| formula | space group | theory | result |
|---|---|---|---|
| Pd₇InAs₂Te₂ | #139 | r²SCAN | principal EFG component Vzz at the As site -9.03 ×10²¹ V/m²; EFG asymmetry (As) 0.00; As quadrupolar coupling constant CQ (absolute value) 67.9 MHz; As NQR frequency ν_NQR (highest line) 34.0 MHz; principal EFG component Vzz at the Te site -15.8 ×10²¹ V/m²; EFG asymmetry (Te) 0.00 |
| YScSn₂ | #26 | r²SCAN | principal EFG component Vzz at the Y site -1.21 ×10²¹ V/m²; EFG asymmetry (Y) 0.75; principal EFG component Vzz at the Sc site 0.41 ×10²¹ V/m²; EFG asymmetry (Sc) 0.10; Sc quadrupolar coupling constant CQ (absolute value) 2.19 MHz; Sc NQR frequency ν_NQR (highest line) 0.468 MHz |
| Ag₅Zn | #8 | r²SCAN | principal EFG component Vzz at the Zn site -0.50 ×10²¹ V/m²; EFG asymmetry (Zn) 0.94; Zn quadrupolar coupling constant CQ (absolute value) 1.48 MHz; Zn NQR frequency ν_NQR (highest line) 0.394 MHz |
| Y₂RhPt | #123 | r²SCAN | principal EFG component Vzz at the Y site -0.53 ×10²¹ V/m²; EFG asymmetry (Y) 0.00; EFG asymmetry (Rh) 0.00 |
| HoIrSn | #189 | r²SCAN | principal EFG component Vzz at the Sn site -4.10 ×10²¹ V/m²; EFG asymmetry (Sn) 0.94 |
| Ni₇As₂Te | #139 | r²SCAN | principal EFG component Vzz at the As site 3.80 ×10²¹ V/m²; EFG asymmetry (As) 0.00; As quadrupolar coupling constant CQ (absolute value) 28.6 MHz; As NQR frequency ν_NQR (highest line) 14.3 MHz; principal EFG component Vzz at the Te site -0.84 ×10²¹ V/m²; EFG asymmetry (Te) 0.00 |
| Cs2HgSe2 | Pbam | r2SCAN+rVV10 | principal EFG component Vzz at the Cs site 7.69 ×10²¹ V/m²; EFG asymmetry (Cs) 0.37; Cs quadrupolar coupling constant CQ (absolute value) 0.638 MHz; Cs NQR frequency ν_NQR (highest line) 0.135 MHz; principal EFG component Vzz at the Se site 36.1 ×10²¹ V/m²; EFG asymmetry (Se) 0.01 |
| K3Tl3SrI8 | R-3m | r2SCAN+rVV10 | principal EFG component Vzz at the Sr site -0.098 ×10²¹ V/m²; EFG asymmetry (Sr) 0.00; Sr quadrupolar coupling constant CQ (absolute value) 0.723 MHz; Sr NQR frequency ν_NQR (highest line) 0.120 MHz |
| CuFe₂Rh₃S₈ | #160 | r²SCAN | principal EFG component Vzz at the Cu site -0.99 ×10²¹ V/m²; EFG asymmetry (Cu) 0.00; Cu quadrupolar coupling constant CQ (absolute value) 5.24 MHz; Cu NQR frequency ν_NQR (highest line) 2.62 MHz; principal EFG component Vzz at the Rh site -3.40 ×10²¹ V/m²; EFG asymmetry (Rh) 0.09 |
| Rb₂BeSiSe₄ | #70 | r2SCAN+rVV10 | principal EFG component Vzz at the Rb site 3.30 ×10²¹ V/m²; EFG asymmetry (Rb) 0.01; Rb quadrupolar coupling constant CQ (absolute value) 10.7 MHz; Rb NQR frequency ν_NQR (highest line) 5.33 MHz; principal EFG component Vzz at the Be site 0.049 ×10²¹ V/m²; EFG asymmetry (Be) 0.60 |
| La₄GaCBi | #63 | r²SCAN | principal EFG component Vzz at the Ga site -3.76 ×10²¹ V/m²; EFG asymmetry (Ga) 0.11; Ga quadrupolar coupling constant CQ (absolute value) 15.5 MHz; Ga NQR frequency ν_NQR (highest line) 7.79 MHz; principal EFG component Vzz at the C site 1.59 ×10²¹ V/m²; EFG asymmetry (C) 0.16 |
| AcIrBeN | #129 | r²SCAN | principal EFG component Vzz at the N site -0.80 ×10²¹ V/m²; EFG asymmetry (N) 0.00; N quadrupolar coupling constant CQ (absolute value) 0.393 MHz; N NQR frequency ν_NQR (highest line) 0.295 MHz |